{"compound": "C₁₀H₆Cl₂N₂O₄", "space_group": "P1̄", "system": "under biaxial strain of +2% in the (001) plane", "method": "rVV10", "calculated band gap [eV]": 1.31}
{"compound": "BaSrO₄", "space_group": "C2/m", "system": "at a pressure of 4 GPa", "method": "HSE06", "calculated band gap [eV]": 4.29}
{"compound": "Co₅CrO₁₂", "space_group": "P1̄", "method": "r²SCAN+U+rVV10", "ΔEf [eV atom⁻¹]": -0.97}
{"compound": "ZnIn2O4", "space_group": "Pnma", "method": "r²SCAN", "static εr": 13.0}
{"compound": "FeMo₂Se₄", "space_group": "P1̄", "method": "r²SCAN", "E_hull [meV per atom]": 106, "E_coh per atom [eV atom⁻¹]": 4.26, "crystal density [g/cm3]": 6.41}
{"compound": "Ag3F", "space_group": "P21/m", "method": "r²SCAN", "real relative permittivity (n² − k²) at 633 nm": -3.9, "imaginary part of the dielectric function at 633 nm": 7.1}
{"compound": "wolframite-type GaTaO₄", "system": "O 1s core level", "method": "HSE06", "core-level binding energy referenced to the VBM [eV]": 526.62}
{"compound": "Ca4HfPtO8", "space_group": "P2/m", "system": "-3% biaxial strain in the (010) plane", "method": "HSE06", "calculated band gap [eV]": 2.77}
{"compound": "La₈CuSn₂", "space_group": "P1̄", "system": "Sb incorporated on the Sn sublattice, 1 of 6 replaced", "method": "r²SCAN", "unit-cell edge length a [Å]": 5.274, "cell length b [Å]": 6.980, "unit-cell parameter c [Å]": 10.45, "change in average atomic volume [%]": -0.022}
{"compound": "Nb₃Rh", "space_group": "Pm3̄n", "method": "r²SCAN", "RMS Fermi speed [×10⁶ m/s]": 0.44, "electron–phonon coupling-weighted log-average phonon energy ħω_log [meV]": 18, "Allen–Dynes root-mean-square phonon frequency ω2 [meV]": 19, "Eliashberg function moment 2∫ω α²F(ω) dω [meV²]": 150, "energy below which phonons contribute 50% of the EPC constant λ [meV]": 17, "high-energy cut-off of the phonon spectrum [meV]": 36}
{"compound": "MgZn2TeO6", "space_group": "C2/c", "method": "r²SCAN", "ΔEf [eV atom⁻¹]": -1.77}
{"compound": "FePt₂O₆", "space_group": "P3̄1m", "method": "r²SCAN", "rigidity modulus [GPa]": 79.5, "elastic modulus [GPa]": 210, "negative ratio of transverse to axial strain": 0.32, "crystal density [g/cm3]": 9.38, "bulk modulus [GPa]": 184, "universal anisotropic index": 0.76}
{"compound": "Fe₅GaAl₄", "space_group": "P4/mmm", "method": "r²SCAN", "relative change in magnetic moment per unit volumetric strain, (dM/M)/(dV/V)": 0.85, "bulk modulus [GPa]": 140}
{"compound": "CuMgP₂O₇", "space_group": "P1̄", "method": "r²SCAN+U", "magnetic moment [μ_B/atom]": 0.00}
{"compound": "(TiO₂)₀.₈₈(HfO₂)₀.₁₂ glass", "method": "r²SCAN+rVV10", "remark": "a learned potential made the glass; this method failed its lab check; its conductivities tend to be low", "κAF at 300 K [W m⁻¹ K⁻¹]": 1.12, "Dth at 300 K [mm²/s]": 0.425}
{"compound": "NbRuSb half-Heusler", "method": "r²SCAN", "remark": "signs depend on the cell's orientation", "e14 component of the piezoelectric stress tensor [C/m2]": -1.47}
{"compound": "(001)-oriented Cd₂Sn₂Sb₃P surface", "space_group": "C2", "system": "top layer half a plane of Sb, then Cd", "method": "r²SCAN+rVV10", "change in distance of the outermost Sb atoms from the slab midplane on relaxation [Å]": -0.18}
{"compound": "(110)-oriented C15 ZrNi₂ surface", "system": "top layer Ni, then ZrNi", "method": "r²SCAN", "work function φ [eV]": 4.30}
{"compound": "MgZnTe₂", "space_group": "I4̄2d", "system": "Zn-on-Te antisite", "method": "r²SCAN+rVV10 with HSE06 band edges", "PL FWHM (300 K, electron capture, initial charge +1) [eV]": 0.43}
{"compound": "SrAu₆Sn₂", "space_group": "P4/mmm", "method": "r²SCAN", "imaginary dielectric function ε2 (interband only) at 3 eV": 9.1, "imaginary dielectric function ε2 (interband only) at 5 eV": 4.7}
{"compound": "SrCrFeP₂", "space_group": "I4̄m2", "method": "r²SCAN", "ΔEf [eV atom⁻¹]": -0.76}
{"compound": "Ca2ZnNiRu", "space_group": "Cm", "method": "r²SCAN", "volume per atom [A^3/atom]": 19.8}
{"compound": "La₅AlTe₄", "space_group": "I4/m", "method": "r²SCAN+rVV10", "imaginary dielectric function ε2 (interband only) at 3 eV": 4.1, "imaginary dielectric function ε2 (interband only) at 5 eV": 7.5}
{"compound": "YScHf₂Ag₂", "space_group": "P1̄", "method": "HSE06", "ΔEf [eV atom⁻¹]": -0.11}
{"compound": "RbClF6", "space_group": "R-3", "method": "r²SCAN", "electron DOS effective mass [mₑ]": 19, "effective conduction band density of states (300 K) [cm^-3]": 2.1e+21, "energy separation to the next conduction band [eV]": 0.00, "hole effective mass mh* [mₑ]": 14, "density-of-states mass md* for holes [mₑ]": 18, "300 K effective density of valence-band states NV [cm^-3]": 2e+21}
{"compound": "K₂SiO₂(NH₂)₂", "space_group": "P2₁/c", "method": "r²SCAN", "K a-axis RMS displacement at 298 K [Å]": 0.147, "b-axis RMS displacement of K at 298 K [Å]": 0.133, "u_rms of K along c at 298 K [Å]": 0.125, "Si a-axis RMS displacement at 298 K [Å]": 0.111, "b-axis RMS displacement of Si at 298 K [Å]": 0.100, "u_rms of Si along c at 298 K [Å]": 0.098}
{"compound": "Cs2AgHgF6", "space_group": "I4/mmm", "method": "r²SCAN", "VB1–VB2 splitting in the spin channel of the VBM [eV]": 0.30}
{"compound": "Pd₇AgGa₂", "space_group": "I4/mmm", "method": "r²SCAN", "volume per atom [A^3/atom]": 16.0}
{"compound": "TeO₃", "space_group": "C2/m", "method": "r²SCAN+rVV10", "elastic constant C44 [GPa]": 11.2, "elastic constant C55 [GPa]": 14.8, "elastic constant C66 [GPa]": 53.4, "elastic constant C15 [GPa]": 0.6, "elastic constant C25 [GPa]": -2.8, "elastic constant C35 [GPa]": -0.2}
{"compound": "Ta₂W₃V₄", "space_group": "P3̄m1", "method": "MACE-MPA-0 (machine-learned potential)", "ΔEf [eV atom⁻¹]": -0.05}
{"compound": "C-type GaP₃O₉", "method": "r²SCAN shifted to the HSE06 gap", "refractive index n along [010] at λ = 589 nm": 1.61, "refractive index at 589 nm in a direction 60° from the a axis": 1.62, "n (λ = 589 nm, E at 23° to c)": 1.63}
{"compound": "wurtzite ZnTe", "space_group": "P6₃mc", "method": "vdW-DF-C09", "remark": "doubtful: it includes the strain energy of another functional's geometry", "E − E(P63/mmc) [meV per atom]": -193.7}